Calculated properties

Compound & Space group & Method & B0 [GPa] & observed \\
\hline
GdCr2B6 & Immm & PBE & 232 & - \\
ZnTe & - & LDA & 56 & bulk modulus 51 GPa (zincblende) \\
YTaO4 & No. 4 & MACE-MPA-0 (machine-learned potential) & 157 & - \\
fluorite-type AuGa2 & - & PBEsol & 87 & - \\
YScAl2N4 & No. 166 & PBEsol & 214 & - \\
Zr6CuSn & Fm-3m & r2SCAN & 104 & - \\
ordered Mg0.5Zn0.5Se & No. 160 & MACE-MPA-0+D3(BJ) (machine-learned potential) & 56 & - \\
ScInN2 & R-3m & PBEsol & 196 & - \\